Simulation summary

Ti2Fe3S4 (Cm) by LDA (remark: another spin order may be lower) → net magnetic moment per f.u. 6.30 μ_B
FeCo$_{2}$Al$_{4}$ intermetallic (I4/mmm, No. 139) by optB88-vdW → net magnetic moment per f.u. 0.16 μ_B
FeNi6Ge (Fm-3m) by r2SCAN → net magnetic moment per f.u. 6.11 μ_B
cesium vanadium fluoride Cs$_{2}$VF$_{6}$ (Cmcm, No. 63) by r2SCAN+U → net magnetic moment per f.u. 1.00 μ_B
FeLiGeO$_{4}$ (Imma, No. 74) by HSE06 → net magnetic moment per f.u. 5.00 μ_B
TiTaCd2 (P4/mmm) by BLYP (remark: another spin order may be lower) → net magnetic moment per f.u. 1.01 μ_B
lead manganese niobium oxide Pb$_{2}$MnNbO$_{6}$ (P1, No. 1) by r2SCAN+rVV10 → net magnetic moment per f.u. 0.00 μ_B
potassium cadmium arsenide KCdAs (Pbca, No. 61) by r2SCAN → net magnetic moment per f.u. 0.00 μ_B